DFT results

Task: estimate the r2SCAN meta-GGA result for Cd2In2O5 (R3m, No. 160).
Answer: volume of the unit cell (hexagonal axes, Z = 3) 396.3 Å³

Task: estimate the HSE06 hybrid DFT result for NaCl-type RbCl.
Answer: volume of the unit cell (Z = 4) 295.2 Å³

Task: estimate the GGA-PBE result for Pb2SSe (R-3m, No. 166).
Answer: volume of the unit cell (hexagonal axes) 341.1 Å³ and number of formula units Z 3

Task: estimate the DFT-LDA result for GeSiO4 (Cmmm).
Answer: volume of the unit cell 100.2 Å³ and number of formula units Z 2

Task: estimate the LDA+U result for YbTiWO6 (P4mm, No. 99).
Answer: volume of the unit cell (Z = 1) 111.0 Å³

Task: estimate the optPBE-vdW result for ZnRh3 (I4/mmm, No. 139).
Answer: volume of the unit cell 113.0 Å³ and number of atoms in the cell 8

Task: estimate the GGA-PBE result for CaNi4Sn2 (I4/mcm, No. 140).
Answer: volume of the unit cell (28 atoms) 465.6 Å³

Q: What does PET-OMat-S (machine-learned potential) give for Ni2InSb (Pmn21, No. 31) (remark: doubtful: it relaxed to a cell whose proportions differ from the given one's by over 8%)?
A: The volume of the unit cell (8 atoms) is 135.6 Å³ and the volume per atom is 16.95 Å³.

Q: What does PET-MAD-S 1.6 (machine-learned potential) give for LiHg2TlSe2S2 (C2)?
A: The volume of the unit cell (Z = 2) is 427.3 Å³.

Q: What does HSEsol give for Cs2PbI2Cl2 (I4/mmm, No. 139)?
A: The volume of the unit cell (14 atoms) is 598.4 Å³.

Task: estimate the r2SCAN meta-GGA result for GaSb3(PO4)6 (R3, No. 146).
Answer: volume of the unit cell (hexagonal axes) 1320 Å³ and number of formula units Z 3

Q: What does MS-B86bl give for B2 MgLa (Pm-3m)?
A: The volume of the unit cell (2 atoms) is 62.79 Å³.

Task: estimate the r²SCAN+D4 result for anticotunnite Li2S.
Answer: volume of the unit cell 170.8 Å³ and number of atoms in the cell 12

Q: What does HSE06 hybrid DFT give for rock-salt YSb (Fm-3m, No. 225)?
A: The volume of the unit cell (Z = 4) is 237.3 Å³.

Task: estimate the r²SCAN+rVV10 result for BaAs2 (Pc, No. 7).
Answer: volume of the unit cell 529.6 Å³ and number of formula units Z 6

Q: What does HSEsol give for Tl2S (R3)?
A: The volume of the unit cell (hexagonal axes) is 2321 Å³ and the number of atoms in the cell is 81.